r²SCAN+rVV10 run on beta-HgS [F-43m] (remark: may be too low, without LO-TO splitting) finished: highest phonon frequency = 291 cm-1
r2SCAN run on WGeAs [C2/m, no. 12] finished: formation energy = 0.0 eV per atom
r2SCAN run on MgPd14Cu [Amm2] finished: mean Bader basin volume (Mg) = 5.3 Å³, mean Bader basin volume (Pd) = 15.7 Å³, mean Bader basin volume (Cu) = 12.6 Å³
PBEsol run on RbZnAuS2 [Cmme] (remark: doubtful) finished: electron effective mass = 0.44 electron masses
PET-OMat-S (machine-learned potential) run on GeSi3 [Cc, no. 9], +1.5% uniaxial strain along [100] finished: volume = 19 Å³ per atom
r2SCAN run on CaZnO2 [Pna2_1, no. 33], at 300 K finished: lattice thermal conductivity (a) = 5.7 W/(m K), lattice thermal conductivity (b) = 6.1 W/(m K), lattice thermal conductivity (c) = 7.8 W/(m K)
r2SCAN run on BaMgPt2O6(001) [C2/m, no. 12] finished: surface ionization energy = 2.4 eV
r²SCAN+rVV10 run on CsLaSnSe3 [P2_1/m, no. 11] finished: mean Bader charge (Cs) = 0.80 e, mean Bader charge (La) = 1.84 e, mean Bader charge (Sn) = 0.72 e, mean Bader charge (Se) = -1.12 e
r2SCAN run on Cs3TlCu4Ge4Se12 [P4cc], (100) surface finished: surface energy = 0.1 J/m²
r2SCAN run on Sr0.25Ba0.75NbO3 [Pm-3m], random alloy finished: volume = 14 Å³ per atom
r²SCAN+rVV10 run on Zn3TeS2 [I-4m2], (110) surface finished: surface energy = 0.7 J/m²
r2SCAN run on Ca3AlAs3 [Pnma, no. 62] finished: density = 3.59 g/cm³, energy above competing phases = -30 meV/atom, cohesive energy = 3.90 eV/atom
r2SCAN run on anatase titanium dioxide, -0.8% uniaxial strain along [001] finished: mean transverse strain = 0.233 %
r2SCAN run on GdPdSbO6 [P312, no. 149] finished: magnetisation = 0.70 T
r2SCAN run on Nb5In2 [C2/m, no. 12] (remark: metallic, and in good metals electrons carry most of the heat) finished: bulk over shear modulus = 2.79, longitudinal sound speed = 5.08 km/s, transverse sound speed = 2.50 km/s, mean sound speed = 2.81 km/s, Debye temperature = 313 K, minimum lattice thermal conductivity = 0.79 W/(m K)
r²SCAN+rVV10 run on C20H17O2P [Cc, no. 9] finished: electron density of states mass = 6.3 m_e, effective density of conduction states at 300 K = 3.9e+20 per cm³, distance to the next conduction band = 0.30 eV, hole density of states mass = 24 m_e, effective density of valence states at 300 K = 2.9e+21 per cm³, distance to the next valence band = 0.00 eV